Computed values

crystal & space group & system & functional & result \\
\hline
CoVB3 & #63 & - & DFT (r2SCAN) & formation energy per atom -0.6 eV/atom \\
InPtNa2 & #216 & - & DFT (PBE) & formation energy per atom -0.2 eV/atom \\
HgAlC2O6 & #148 & - & DFT (r2SCAN) & mean atomic volume 11 Å³/atom \\
Cd3LuCsTe5 & #156 & - & hybrid DFT (HSE06) & theoretical smallest direct band-gap energy Eg,dir 1.89 eV \\
Al6Cu3Ni2 & #71 & - & DFT (r2SCAN) & total magnetic moment per atom 0.0 μB/atom \\
VMo4Si10 & I4/mmm & - & PET-OMAD-S (machine-learned potential) & VRH shear modulus G 155.7 GPa; Young's modulus (Voigt–Reuss–Hill average) 369.4 GPa; elastic constant C11 353.6 GPa; elastic constant C12 119.0 GPa; elastic constant C13 91.17 GPa; elastic constant C33 461.6 GPa \\
Ca4S3O & Pm-3m & - & DFT (PBEsol) & harmonic mean of the directional hole effective masses 0.680 m_0; VRH shear modulus G 46.42 GPa; Young's modulus (Voigt–Reuss–Hill average) 113.2 GPa; highest zone-center phonon frequency of the computed cell 302.9 1/cm; Hill-averaged Poisson ratio 0.219; isotropic aggregate VP 6.852 km/s \\
FeCoS2 & #160 & - & DFT (r2SCAN) & maximum atomic magnetic moment μ_max 3.13 μ_B; magnetization 0.00 T \\
Be4ReGe & #216 & - & DFT (PBEsol) & theoretical band-gap energy 0.0 eV \\
Zn2Na2Rb4O5 & #12 & - & r²SCAN+rVV10 with independent particles and HSE06's gap, at long wavelengths & static birefringence Δn (IPA) 0.071; zero-frequency IPA refractive index n(0) 1.75 \\
RbTlO4C & #6 & - & DFT (r2SCAN) & calculated density 5.70 g/cm^3; atomization energy per atom 4.49 eV/atom \\
niobium iron antimonide (NbFeSb) & #186 & no spin & DFT (r2SCAN) & calculated density 8.77 g/cm^3; atomization energy per atom 4.56 eV/atom \\
GaCd4Cu3 & #140 & - & DFT (r2SCAN) & calculated density 8.84 g/cm^3; E_hull (compound itself excluded from the hull) 109 meV/atom; atomization energy per atom 2.30 eV/atom; total density of states (TDOS) at EF 0.27 per eV per atom \\
MgMoSi2 & P4/mmm & - & r²SCAN+rVV10 & calculated density 4.74 g/cm^3; atomization energy per atom 4.62 eV/atom; total density of states (TDOS) at EF 0.253 per eV per atom \\
Na2F & #164 & - & DFT (r2SCAN) & DOS near EF (about ±0.2 eV) 0.141 states/eV per atom; free-carrier plasma energy averaged over all directions 3.965 eV; Drude ħω_p (ab-plane component) 4.828 eV; bare c-axis plasma frequency ωp,c 0.743 eV; (ρλ)_avg over directions 28.44 10⁻¹⁶ Ω m²; ρ0λ within the basal plane 19.18 10⁻¹⁶ Ω m² \\
Au5Ag6Pd4K3 & #191 & - & DFT (r2SCAN) & formation energy per atom -0.1 eV/atom \\